First-principles data

Crystal  Space group  Method  Result
LaMg3Ag4  R-3m  r2SCAN  states at the Fermi level per eV per atom of its element (La 5d) 1.82; states at the Fermi level per eV per atom of its element (La 4f) 0.11; states at the Fermi level per eV per atom of its element (Ag 4d) 0.040
SrLa$_8$Co$_2$  C2/m  r2SCAN  states at the Fermi level per eV per atom of its element (Sr 4d) 0.59; states at the Fermi level per eV per atom of its element (La 5d) 0.81; states at the Fermi level per eV per atom of its element (La 4f) 0.081; states at the Fermi level per eV per atom of its element (Co 3d) 0.44
Y$_4$Ag$_3$Ga  R$\bar{3}$m  r2SCAN  states at the Fermi level per eV per atom of its element (Y 4d) 0.89; states at the Fermi level per eV per atom of its element (Ag 4d) 0.064; states at the Fermi level per eV per atom of its element (Ga 4s) 0.020; states at the Fermi level per eV per atom of its element (Ga 4p) 0.54
Pd$_3$Au$_2$In$_8$  Cmmm  r2SCAN  states at the Fermi level per eV per atom of its element (Pd 4d) 0.19; states at the Fermi level per eV per atom of its element (Au 5d) 0.076; states at the Fermi level per eV per atom of its element (In 5s) 0.093; states at the Fermi level per eV per atom of its element (In 5p) 0.30
Co3O5F  Pmn21  r2SCAN+U  states at the Fermi level per eV per atom of its element (Co 3d) 0.22; states at the Fermi level per eV per atom of its element (O 2p) 0.22; states at the Fermi level per eV per atom of its element (F 2p) 0.012
ScAg$_2$Zn$_9$  R$\bar{3}$m  r2SCAN  states at the Fermi level per eV per atom of its element (Sc 3d) 0.91; states at the Fermi level per eV per atom of its element (Ag 4d) 0.037; states at the Fermi level per eV per atom of its element (Zn 3d) 0.006
SrBiOsO$_6$  P$\bar{3}$1c  r2SCAN  states at the Fermi level per eV per atom of its element (Sr 4d) 0.079; states at the Fermi level per eV per atom of its element (Bi 6s) 0.007; states at the Fermi level per eV per atom of its element (Bi 6p) 0.12; states at the Fermi level per eV per atom of its element (Os 5d) 1.84; states at the Fermi level per eV per atom of its element (O 2p) 0.28
Sc5Se4S  Immm  r2SCAN  states at the Fermi level per eV per atom of its element (Sc 3d) 1.05; states at the Fermi level per eV per atom of its element (Se 4p) 0.072; states at the Fermi level per eV per atom of its element (S 3p) 0.055
Mg$_4$Ag$_{15}$Sn  P4/mmm  r2SCAN  states at the Fermi level per eV per atom of its element (Ag 4d) 0.046; states at the Fermi level per eV per atom of its element (Sn 5s) 0.078; states at the Fermi level per eV per atom of its element (Sn 5p) 0.78
YBiRuO$_6$  P$\bar{3}$1c  r2SCAN  states at the Fermi level per eV per atom of its element (Y 4d) 0.023; states at the Fermi level per eV per atom of its element (Bi 6s) 0.096; states at the Fermi level per eV per atom of its element (Bi 6p) 0.011; states at the Fermi level per eV per atom of its element (Ru 4d) 0.59; states at the Fermi level per eV per atom of its element (O 2p) 0.21
La$_3$Ag$_4$Au$_2$  C2/m  r2SCAN  states at the Fermi level per eV per atom of its element (La 5d) 1.38; states at the Fermi level per eV per atom of its element (La 4f) 0.17; states at the Fermi level per eV per atom of its element (Ag 4d) 0.040; states at the Fermi level per eV per atom of its element (Au 5d) 0.065
Sc$_2$IrGe  P2$_1$/m  r2SCAN  states at the Fermi level per eV per atom of its element (Sc 3d) 0.45; states at the Fermi level per eV per atom of its element (Ir 5d) 0.29; states at the Fermi level per eV per atom of its element (Ge 4s) 0.027; states at the Fermi level per eV per atom of its element (Ge 4p) 0.48
La2RuZn6  C2/m  r2SCAN  states at the Fermi level per eV per atom of its element (La 5d) 0.71; states at the Fermi level per eV per atom of its element (La 4f) 0.077; states at the Fermi level per eV per atom of its element (Ru 4d) 0.57; states at the Fermi level per eV per atom of its element (Zn 3d) 0.009
In$_4$GaSn$_2$  R$\bar{3}$m  r2SCAN  states at the Fermi level per eV per atom of its element (In 5s) 0.11; states at the Fermi level per eV per atom of its element (In 5p) 0.30; states at the Fermi level per eV per atom of its element (Ga 4s) 0.065; states at the Fermi level per eV per atom of its element (Ga 4p) 0.45; states at the Fermi level per eV per atom of its element (Sn 5s) 0.068; states at the Fermi level per eV per atom of its element (Sn 5p) 0.41
SrLa$_4$Mg$_5$  P4/mmm  r2SCAN  states at the Fermi level per eV per atom of its element (Sr 4d) 0.79; states at the Fermi level per eV per atom of its element (La 5d) 1.32; states at the Fermi level per eV per atom of its element (La 4f) 0.11
La$_2$Rh$_3$InAs$_4$  P$\bar{4}$m2  r2SCAN  states at the Fermi level per eV per atom of its element (As 4p) 0.23